DFT results

ZnSbAs<sub>2</sub> (Cm, no. 8) by DFT-PBEsol -> longitudinal acoustic velocity (polycrystalline average) 3.982 km/s, transverse wave speed c<sub>T</sub> in a polycrystalline solid 2.072 km/s, Debye temperature from elastic constants 247.5 K